Calculated properties

With r2SCAN+U, we obtain for the (10-1) Fe1 O6 Sr2 Ta1 surface (P21/c) (terminated by a half-occupied layer of O over a half-occupied layer of O and O, from the bulk band edges) a surface ionization potential (IP) of 6.64 eV.
With HSE, we obtain for the (110) surface of CaYIr (F-43m) (7.1 Å film) a surface ionization potential (IP) of 3.13 eV.
With r²SCAN, we obtain for the (110) surface of α-SrSiO3 (C2/c) (ending in half a plane of Sr over O, from the bulk band edges) a surface ionization potential (IP) of 6.10 eV.
With r²SCAN, we obtain for the (011) silver pyrotungstate surface (P-1) (terminated by Ag over O, from the bulk band edges) a surface ionization potential (IP) of 5.85 eV.
Calculations on the (110) Cu2 Se2 Si1 Te2 Zn1 surface (C2) (terminated by a half-occupied layer of Zn over Te, from the bulk band edges) with HSE yield a surface ionization potential (IP) of 4.89 eV.
With r²SCAN, we obtain for the (10-10) Al1 Mn1 S7 Sm3 surface (P63) (terminated by a half-occupied layer of Mn over 2 S, from the bulk band edges) (remark: 4f levels left out) a surface ionization potential (IP) of 4.96 eV.
Calculations on the (10-1) thulium pentaphosphide surface (P21/m) (terminated by 2 P over TmP2, from the bulk band edges) with r²SCAN (remark: 4f levels left out) yield a surface ionization potential (IP) of 5.68 eV.
Calculations on the (112) surface of Ag2BeSiS4 (I-4) (ending in half a plane of S over 2 S and Ag2BeSi, from the bulk band edges) with HSE yield a surface ionization potential (IP) of 7.08 eV.